Calculations on holes in In7GaP8 (F-43m, cubic) with r2SCAN with spin–orbit coupling (remark: The undoped crystal's own electrons and holes change the coefficient by 10 μV/K or more up to 10¹⁸ per cm³ at 900 K, and the second set's often at heavier doping and lower temperature too. Those values hang on the gap, and on giving electrons and holes the same relaxation time. r2SCAN usually makes a gap too narrow. HSE06 gives these bands a gap of 1.42 eV) yield a max. power factor/τ (T = 300 K) of 14 ×10¹⁰ W/(m K² s), a max. power factor/τ (T = 600 K) of 42 ×10¹⁰ W/(m K² s) and a max. power factor/τ (T = 900 K) of 70 ×10¹⁰ W/(m K² s).